Calculations on Y2Te [C2/m] with r2SCAN+rVV10 yield an elastic constant (C44) of 31.3 GPa, an elastic constant (C55) of 34.5 GPa, an elastic constant (C66) of 55.1 GPa, an elastic constant (C15) of 5.4 GPa, an elastic constant (C25) of 7.5 GPa and an elastic constant (C35) of -6.0 GPa. With r2SCAN+rVV10, we obtain for BiOF [Pnma] an elastic constant (C11) of 109 GPa, an elastic constant (C12) of 66.3 GPa, an elastic constant (C13) of 46.3 GPa, an elastic constant (C22) of 160 GPa, an elastic constant (C23) of 53.0 GPa and an elastic constant (C33) of 128 GPa. With r2SCAN, we obtain for Fe5GaGe2 [I4/mmm] an elastic constant (C11) of 263 GPa, an elastic constant (C12) of 48.7 GPa, an elastic constant (C13) of 97.5 GPa, an elastic constant (C33) of 196 GPa, an elastic constant (C44) of 68.5 GPa and an elastic constant (C66) of 28.2 GPa. Calculations on Cu2HgGeSeS3 [Cm] with r2SCAN yield an elastic constant (C11) of 127 GPa, an elastic constant (C12) of 38.0 GPa, an elastic constant (C13) of 60.4 GPa, an elastic constant (C22) of 117 GPa, an elastic constant (C23) of 61.7 GPa and an elastic constant (C33) of 91.4 GPa. Calculations on NbV2O6 [P1] with r2SCAN+U yield an elastic constant (C45) of 6.0 GPa, an elastic constant (C46) of -2.8 GPa and an elastic constant (C56) of 9.6 GPa. With r2SCAN, we obtain for CuMgGeO4 [Imma] an elastic constant (C44) of 95.3 GPa, an elastic constant (C55) of 88.7 GPa and an elastic constant (C66) of 27.7 GPa. Calculations on C12H13F3N2O5 [P1] with r2SCAN+rVV10 yield an elastic constant (C24) of -3.1 GPa, an elastic constant (C25) of -2.8 GPa, an elastic constant (C26) of 6.9 GPa, an elastic constant (C34) of -4.6 GPa, an elastic constant (C35) of -1.6 GPa and an elastic constant (C36) of 2.8 GPa. Calculations on Fe15GaGe4 [P4/mmm] with r2SCAN yield an elastic constant (C11) of 211 GPa, an elastic constant (C12) of 138 GPa, an elastic constant (C13) of 142 GPa, an elastic constant (C33) of 213 GPa, an elastic constant (C44) of 115 GPa and an elastic constant (C66) of 112 GPa. With r2SCAN+rVV10, we obtain for Ba5YSe6 [C2/m] an elastic constant (C11) of 79.9 GPa, an elastic constant (C12) of 24.5 GPa, an elastic constant (C13) of 33.9 GPa, an elastic constant (C22) of 79.9 GPa, an elastic constant (C23) of 33.6 GPa and an elastic constant (C33) of 69.8 GPa. With r2SCAN, we obtain for Pd4InGa3 [R3] an elastic constant (C11) of 198 GPa, an elastic constant (C12) of 106 GPa, an elastic constant (C13) of 109 GPa, an elastic constant (C33) of 188 GPa, an elastic constant (C44) of 52.8 GPa and an elastic constant (C14) of -1.8 GPa. Calculations on C12H10O16Tb2 [P-1] with r2SCAN+rVV10 yield an elastic constant (C11) of 57.2 GPa, an elastic constant (C12) of 44.4 GPa, an elastic constant (C13) of 32.9 GPa, an elastic constant (C22) of 97.5 GPa, an elastic constant (C23) of 57.7 GPa and an elastic constant (C33) of 120 GPa. With r2SCAN+rVV10, we obtain for C22H16Cd2N6O8 [P-1] an elastic constant (C44) of 6.2 GPa, an elastic constant (C55) of 25.7 GPa, an elastic constant (C66) of 7.8 GPa, an elastic constant (C14) of -2.1 GPa, an elastic constant (C15) of -1.5 GPa and an elastic constant (C16) of -1.7 GPa. Calculations on BiGa2AlSe6 [C2/c] with r2SCAN+rVV10 yield an elastic constant (C44) of 7.1 GPa, an elastic constant (C55) of 12.1 GPa, an elastic constant (C66) of 8.1 GPa, an elastic constant (C15) of 0.9 GPa, an elastic constant (C25) of -5.4 GPa and an elastic constant (C35) of -15.4 GPa. Calculations on BiCuO3 [P2_1/c] with r2SCAN yield an elastic constant (C46) of -4.2 GPa. Calculations on Sc3Ta2NbC6 [C2/m] with r2SCAN yield an elastic constant (C46) of 14.1 GPa. Calculations on CdBeO2 [I-42d] with r2SCAN yield an elastic constant (C11) of 262 GPa, an elastic constant (C12) of 125 GPa, an elastic constant (C13) of 134 GPa, an elastic constant (C33) of 148 GPa, an elastic constant (C44) of 94.4 GPa and an elastic constant (C66) of 67.4 GPa. Calculations on Au(AsF6)F [P2_1/c] with r2SCAN+rVV10 yield an elastic constant (C11) of 29.7 GPa, an elastic constant (C12) of 7.8 GPa, an elastic constant (C13) of 17.1 GPa, an elastic constant (C22) of 20.6 GPa, an elastic constant (C23) of 5.7 GPa and an elastic constant (C33) of 53.8 GPa. With r2SCAN+rVV10, we obtain for Al3AsTe3 [Cm] an elastic constant (C44) of 30.9 GPa, an elastic constant (C55) of 26.3 GPa, an elastic constant (C66) of 17.4 GPa, an elastic constant (C15) of -2.0 GPa, an elastic constant (C25) of 5.7 GPa and an elastic constant (C35) of -10.6 GPa. Calculations on YCdInCl6 [P-31c] with r2SCAN+rVV10 yield an elastic constant (C11) of 40.1 GPa, an elastic constant (C12) of 24.0 GPa, an elastic constant (C13) of 15.3 GPa, an elastic constant (C33) of 17.0 GPa, an elastic constant (C44) of 7.5 GPa and an elastic constant (C15) of 4.7 GPa. Calculations on Sc3Ru3Ga2B [P-62m] with r2SCAN yield an elastic constant (C11) of 255 GPa, an elastic constant (C12) of 116 GPa, an elastic constant (C13) of 89.2 GPa, an elastic constant (C33) of 266 GPa and an elastic constant (C44) of 83.2 GPa. Calculations on NiPd2Sn4 [R-3m] with r2SCAN yield an elastic constant (C11) of 148 GPa, an elastic constant (C12) of 93.7 GPa, an elastic constant (C13) of 74.5 GPa, an elastic constant (C33) of 170 GPa, an elastic constant (C44) of 51.0 GPa and an elastic constant (C14) of 7.7 GPa. Calculations on Ba3NF3 [P21/m] with r2SCAN yield an elastic constant (C11) of 74.7 GPa, an elastic constant (C12) of 31.8 GPa, an elastic constant (C13) of 32.0 GPa, an elastic constant (C22) of 86.8 GPa, an elastic constant (C23) of 37.0 GPa and an elastic constant (C33) of 67.1 GPa. With r2SCAN, we obtain for Ta2RhAl3 [P63/mmc] an elastic constant (C11) of 330 GPa, an elastic constant (C12) of 105 GPa, an elastic constant (C13) of 123 GPa, an elastic constant (C33) of 358 GPa and an elastic constant (C44) of 122 GPa. With r2SCAN, we obtain for K3GdF6 [P2_1/c] an elastic constant (C46) of -1.2 GPa. With r2SCAN+rVV10, we obtain for Cs3RuO3 [Cmcm] an elastic constant (C44) of 10.0 GPa, an elastic constant (C55) of 8.7 GPa and an elastic constant (C66) of 6.6 GPa. Calculations on Nd2WO6 [P2_12_12_1] with r2SCAN yield an elastic constant (C11) of 214 GPa, an elastic constant (C12) of 95.6 GPa, an elastic constant (C13) of 107 GPa, an elastic constant (C22) of 207 GPa, an elastic constant (C23) of 87.2 GPa and an elastic constant (C33) of 201 GPa. Calculations on Tl2HgSnSe4 [I-42m] with r2SCAN+rVV10 and r2SCAN yield an elastic constant (C11) of 47.6 GPa, an elastic constant (C12) of 20.3 GPa, an elastic constant (C13) of 19.1 GPa, an elastic constant (C33) of 72.6 GPa, an elastic constant (C44) of 12.9 GPa and an elastic constant (C66) of 12.9 GPa. Calculations on SrPdP6 [C2/m] with r2SCAN yield an elastic constant (C46) of 24.9 GPa. With r2SCAN+rVV10, we obtain for C12H12O6P2Pb [C2/c] an elastic constant (C46) of 0.3 GPa. Calculations on La4PtTeSe2 [P2/m] with r2SCAN+rVV10 yield an elastic constant (C11) of 99.4 GPa, an elastic constant (C12) of 42.6 GPa, an elastic constant (C13) of 49.3 GPa, an elastic constant (C22) of 111 GPa, an elastic constant (C23) of 54.3 GPa and an elastic constant (C33) of 94.5 GPa. Calculations on Pd14AlSn [P4/mmm] with r2SCAN yield an elastic constant (C11) of 254 GPa, an elastic constant (C12) of 109 GPa, an elastic constant (C13) of 171 GPa, an elastic constant (C33) of 209 GPa, an elastic constant (C44) of 80.6 GPa and an elastic constant (C66) of 25.0 GPa. Calculations on Sr3Zn4Si2 [C2/m] with r2SCAN yield an elastic constant (C46) of -6.0 GPa.